Computed values

Crystal  Space group  Method  Result
AsRb  P2₁2₁2₁  r²SCAN+rVV10  second-order elastic constant C11 38.2 GPa; second-order elastic constant C12 11.0 GPa; second-order elastic constant C13 12.2 GPa; second-order elastic constant C22 29.4 GPa; second-order elastic constant C23 11.4 GPa; second-order elastic constant C33 29.6 GPa
Pt2AuGa  P4/mmm  r2SCAN  second-order elastic constant C11 287 GPa; second-order elastic constant C12 141 GPa; second-order elastic constant C13 173 GPa; second-order elastic constant C33 245 GPa; second-order elastic constant C44 49.2 GPa; second-order elastic constant C66 36.5 GPa
C₈H₁₂NNaO₁₀  P-1  r²SCAN+rVV10  second-order elastic constant C45 -1.7 GPa; second-order elastic constant C46 0.0 GPa; second-order elastic constant C56 -0.6 GPa
Cs₃Na₂P₃Sn  Cmce  r²SCAN+rVV10  second-order elastic constant C11 49.1 GPa; second-order elastic constant C12 6.7 GPa; second-order elastic constant C13 15.0 GPa; second-order elastic constant C22 47.2 GPa; second-order elastic constant C23 15.5 GPa; second-order elastic constant C33 36.9 GPa
BaLaMg₂Ni  P4/mmm  r2SCAN  second-order elastic constant C11 71.3 GPa; second-order elastic constant C12 3.9 GPa; second-order elastic constant C13 19.0 GPa; second-order elastic constant C33 97.7 GPa; second-order elastic constant C44 21.3 GPa; second-order elastic constant C66 10.7 GPa
CrCuO₈W₂  C2/c  r²SCAN+U  second-order elastic constant C44 76.4 GPa; second-order elastic constant C55 76.4 GPa; second-order elastic constant C66 63.3 GPa; second-order elastic constant C15 8.5 GPa; second-order elastic constant C25 5.6 GPa; second-order elastic constant C35 14.0 GPa
Y3Ag4Ge4  Immm  r2SCAN  second-order elastic constant C11 165 GPa; second-order elastic constant C12 68.3 GPa; second-order elastic constant C13 53.0 GPa; second-order elastic constant C22 147 GPa; second-order elastic constant C23 61.1 GPa; second-order elastic constant C33 173 GPa
CaAuInGa  Amm2  r2SCAN  second-order elastic constant C11 98.1 GPa; second-order elastic constant C12 59.2 GPa; second-order elastic constant C13 35.0 GPa; second-order elastic constant C22 126 GPa; second-order elastic constant C23 43.8 GPa; second-order elastic constant C33 119 GPa
CaMg₄O₁₂V₃  Cc  r²SCAN+U  second-order elastic constant C46 -1.8 GPa
Bi₂Mg₈Rh  C2/m  r2SCAN  second-order elastic constant C46 -3.8 GPa
CSe₅Y₆  C2/m  r2SCAN  second-order elastic constant C44 63.5 GPa; second-order elastic constant C55 65.5 GPa; second-order elastic constant C66 49.7 GPa; second-order elastic constant C15 -18.2 GPa; second-order elastic constant C25 17.9 GPa; second-order elastic constant C35 1.2 GPa
BiLa₄Se₂Si  P2/m  r²SCAN+rVV10  second-order elastic constant C44 51.5 GPa; second-order elastic constant C55 50.0 GPa; second-order elastic constant C66 38.4 GPa; second-order elastic constant C15 -21.2 GPa; second-order elastic constant C25 18.5 GPa; second-order elastic constant C35 0.6 GPa
Au₂ScZn₂Zr  P-3m1  r2SCAN  second-order elastic constant C11 228 GPa; second-order elastic constant C12 92.7 GPa; second-order elastic constant C13 80.5 GPa; second-order elastic constant C33 116 GPa; second-order elastic constant C44 24.6 GPa; second-order elastic constant C14 1.7 GPa
HfNi₂Ti  P2₁/m  r2SCAN  second-order elastic constant C44 85.0 GPa; second-order elastic constant C55 25.0 GPa; second-order elastic constant C66 89.8 GPa; second-order elastic constant C15 17.0 GPa; second-order elastic constant C25 5.4 GPa; second-order elastic constant C35 -21.6 GPa
Ag₂Al₂CaCu  Cmmm  r2SCAN  second-order elastic constant C11 135 GPa; second-order elastic constant C12 46.9 GPa; second-order elastic constant C13 48.6 GPa; second-order elastic constant C22 142 GPa; second-order elastic constant C23 58.8 GPa; second-order elastic constant C33 171 GPa
La₂PdSi₂  C2/m  r2SCAN  second-order elastic constant C46 -11.0 GPa
CNbPV  P6₃mc  r2SCAN  second-order elastic constant C11 388 GPa; second-order elastic constant C12 121 GPa; second-order elastic constant C13 167 GPa; second-order elastic constant C33 412 GPa; second-order elastic constant C44 204 GPa
Y2GaGe  Amm2  r2SCAN  second-order elastic constant C11 163 GPa; second-order elastic constant C12 51.8 GPa; second-order elastic constant C13 28.0 GPa; second-order elastic constant C22 140 GPa; second-order elastic constant C23 42.5 GPa; second-order elastic constant C33 173 GPa
Ca2RuH6  Fm-3m  r2SCAN  second-order elastic constant C11 132 GPa; second-order elastic constant C12 25.8 GPa; second-order elastic constant C44 40.2 GPa
Au₂InTi₂  P4/mbm  r2SCAN  second-order elastic constant C11 186 GPa; second-order elastic constant C12 105 GPa; second-order elastic constant C13 101 GPa; second-order elastic constant C33 177 GPa; second-order elastic constant C44 65.5 GPa; second-order elastic constant C66 57.6 GPa
AuGe₂Te₂  C2/c  r²SCAN+rVV10  second-order elastic constant C46 4.1 GPa
CuPdTe₄  P2/m  r2SCAN  second-order elastic constant C44 25.5 GPa; second-order elastic constant C55 27.4 GPa; second-order elastic constant C66 32.8 GPa; second-order elastic constant C15 13.5 GPa; second-order elastic constant C25 12.7 GPa; second-order elastic constant C35 -0.2 GPa
HfO₈Si₂Zr  I-4m2  r2SCAN  second-order elastic constant C11 432 GPa; second-order elastic constant C12 67.5 GPa; second-order elastic constant C13 155 GPa; second-order elastic constant C33 490 GPa; second-order elastic constant C44 113 GPa; second-order elastic constant C66 51.3 GPa
BiTeO4  C2  r2SCAN  second-order elastic constant C44 46.1 GPa; second-order elastic constant C55 49.2 GPa; second-order elastic constant C66 33.5 GPa; second-order elastic constant C15 -5.0 GPa; second-order elastic constant C25 -6.4 GPa; second-order elastic constant C35 7.3 GPa